When a (20-21) slab of WC-type VN is calculated with r2SCAN, the surface energy is 3.24 J/m2.
We ran r2SCAN+rVV10 with HSE06 band edges on an AlInN2 (100) [wurtzite (11-20)]/CaF2 (110) heterostructure and found that its valence offset (film less substrate) is 5.15 eV and its conduction offset (film less substrate) is -1.83 eV.
We ran r2SCAN on Cd7O3Te4 in R3m and found that its volume is 26.1 Å³/atom.
We ran r2SCAN on Sc5Cu2 in C2/c and found that its shear modulus is 28 GPa and its Young's modulus is 74 GPa.
When Y3RhAg2In3 in P-62m is calculated with r2SCAN, the absorption of a small sphere in water (400 to 700 nm) is 17 μm²/μm³ and the absorption of a small sphere in water (700 to 1350 nm) is 7.3 μm²/μm³.
When a Cd-site vacancy (V(Cd)) in Ag2CdSiTeSe3 in Cm is calculated with r2SCAN+rVV10 with HSE06 band edges, the transition level above valence band (0/-1) is 0.28 eV, the transition level below conduction band (0/-1) is 0.93 eV, the transition level above valence band (-1/-2) is 0.34 eV and the transition level below conduction band (-1/-2) is 0.87 eV.
We ran optB88-vdW on La3Y2LuSb3Bi3 in Cm and found that its density of states within about 0.4 eV of the Fermi level is 0.175 states/eV per atom.
We ran HSE06 on MgAl2Se2S2 in R-3m and found that its electronic permittivity is 4.84, its refractive index is 2.20, its birefringence is 0.103, its reflectance below the gap is 0.141 and its electronic polarisability is 21.0 Å³ per formula unit.
We ran r2SCAN on La2PdPtCu in P2_1/m and found that its field gradient Vzz (Pd) is 13.0 ×10²¹ V/m², its field gradient's asymmetry (Pd) is 0.88, its quadrupole coupling size (Pd) is 208 MHz, its highest NQR line (Pd) is 56.1 MHz, its field gradient Vzz (Cu) is 1.47 ×10²¹ V/m² and its field gradient's asymmetry (Cu) is 0.37.
We ran r2SCAN+rVV10 shifted to the HSE06 gap on K2Pb2Te2S in C2/m and found that its refractive index at long wavelengths is 2.78, its electronic permittivity is 7.72, its refractive index at 589 nm is 3.82, its birefringence at long wavelengths is 0.400, its birefringence at 589 nm is 1.216 and its onset of direct absorption at 1 per μm is 1.60 eV.
We ran r2SCAN+rVV10 shifted to the HSE06 gap on K2CuSb in Cmcm and found that its refractive index at long wavelengths is 2.54, its electronic permittivity is 6.44, its refractive index at 589 nm is 3.08, its birefringence at long wavelengths is 0.372, its birefringence at 589 nm is 0.590 and its onset of direct absorption at 1 per μm is 2.22 eV.
We ran r2SCAN on YCdInS4 in Imma and found that its energy above hull is 31 meV/atom, its cohesive energy is 4.13 eV/atom and its density is 4.32 g/cm³.
We ran r2SCAN+rVV10 on an AlInAs2 (112) [zincblende (110)]/LaScO3 (001) junction and found that its work of separation is 1.55 J/m², its shortest distance across is 1.78 Å and its interface dipole is 1.67 eV.
We ran a dielectric-dependent hybrid+SOC on β-Al1.5In0.5O3/β-Al0.75Ga1.25O3 on β-Ga2O3(010) and found that its electron barrier from the first layer into the second is -0.042 eV, its calculated first layer's gap is 6.079 eV and its calculated second layer's gap is 5.781 eV.
We ran HSE06 on the N–N complex (N(O)–N(O)) in rutile SnO2 in P4_2/mnm (remark: shallow levels aren't counted) and found that its highest stable charge is 3 e and its lowest stable charge is -2 e.
We ran r2SCAN on the (100) surface of Hf2Ni6Pt in C2/m (no spin) and found that its work function is 4.22 eV.
We ran r2SCAN+rVV10 shifted to the HSE06 gap on C14H11NO3 in P21 and found that its refractive index at long wavelengths is 1.76, its electronic permittivity is 3.09, its refractive index at 589 nm is 1.81, its birefringence at long wavelengths is 0.116, its birefringence at 589 nm is 0.121 and its Abbe number is 20.
When C15HF11N2O2 in Cmc2_1 is calculated with r2SCAN+rVV10, the mean Bader charge (C) is 0.81 e, the mean Bader charge (H) is 0.16 e, the mean Bader charge (O) is -1.18 e, the mean Bader charge (N) is -1.28 e and the mean Bader charge (F) is -0.66 e.
When substitutional Bi on the Se site (Bi(Se)) (site 2 of 3) in Hf2Se3Te in Pm (site fraction 1/12) is calculated with r2SCAN (remark: doubtful: it includes the strain energy of another functional's geometry), the substitution energy is 2.95 eV.
When KBe2InF8 in C2/m is calculated with r2SCAN, the electrons per atom (filled shells, F 2p) is 5.6 and the band centre from the valence band top (filled shells, F 2p) is -2.01 eV.
We ran r2SCAN+rVV10 on Tl2ICl in Amm2 ((001) plane strained biaxially by -0.5%) and found that its lowest optical phonon at the zone centre (negative if imaginary) is 12.68 cm⁻¹.
We ran r2SCAN+rVV10 on La3ZnO in Cmcm and found that its colour CIELAB (L*) is 85, its colour CIELAB (a*) is 0.00, its colour CIELAB (b*) is 3 and its colour CIELAB (C*) is 3.
We ran HSE06 on a (210) slab of NaH in Fm-3m (terminated by a half layer of NaH, with NaH beneath, from the bulk band edges) and found that its surface ionization energy is 5.04 eV.
When Cu2Ga2STe3 in C2 (+1% biaxial strain in the (001) plane) is calculated with PET-MAD-S 1.6 (machine-learned potential) (remark: without LO-TO splitting), the top optical phonon is 285 cm-1.
We ran r2SCAN+U on Sr2YUO6 in P21/c and found that its volume is 15.4 Å³/atom.
We ran r2SCAN on C11H12N4O8Zn2 in P-1 and found that its r2SCAN gap without the coupling is 2.38 eV.
We ran r2SCAN on Zr4NbC4 in I4/m and found that its mean interband ε2 from 800 to 2500 nm is 24.
When D1a WNi4 is calculated with r2SCAN, the rms displacement at 298 K (W, c) is 0.053 Å, the rms displacement at 298 K (W, perpendicular to c) is 0.054 Å, the rms displacement at 298 K (Ni, c) is 0.062 Å and the rms displacement at 298 K (Ni, perpendicular to c) is 0.062 Å.
We ran r2SCAN on a (001) slab of Mn3Al5 in I4/mmm and found that its surface energy is 1.58 J/m2.
When Hf3Ni2Rh3B in P-62m is calculated with r2SCAN, the net moment is 0.00 μB/atom.
We ran r2SCAN+D3(BJ) on a freestanding sheet of HfNAt in Pmmn (1L) and found that its cleavage energy is 0.28 J/m2.
We ran r2SCAN+SOC on YRh3C in Pm-3m (remark: The undoped crystal's own electrons and holes change the coefficient by 10 μV/K or more up to 10²⁰ per cm³ at 300 K, up to 10²¹ at 600 K and up to 10²¹ at 900 K, and the second set's often at heavier doping and lower temperature too. Those values, of which some even have their sign reversed, hang on the overlap, and on giving electrons and holes the same relaxation time. r2SCAN can close a real gap. HSE06 gives these bands no gap) and found that its undoped Seebeck coefficient (300 K) is -10 μV/K, its undoped Seebeck coefficient (600 K) is -12 μV/K and its undoped Seebeck coefficient (900 K) is -5 μV/K.